Within r2SCAN with spin–orbit coupling, conduction electrons in Mg₃Ta₂O₈ (space group C2/c) (remark: The electrons are so heavy that they may hop rather than move in bands, which the calculation assumes) is found to have a peak relaxation-time-normalized power factor at 300 K of 6.8 ×10¹⁰ W/(m K² s), a peak relaxation-time-normalized power factor at 600 K of 7.4 ×10¹⁰ W/(m K² s) and a peak relaxation-time-normalized power factor at 900 K of 7.2 ×10¹⁰ W/(m K² s).
Ca6HfS8 (space group Fm-3m) was studied in r2SCAN meta-GGA, where its aggregate compressional wave velocity VP equals 5.842 km/s, its polycrystalline transverse sound velocity equals 3.494 km/s and its elastic Debye temperature θD equals 398.5 K.